Simulation summary

AgLa2P2O in C2/m
functional: r²SCAN
elastic constant (C46): -12.1 GPa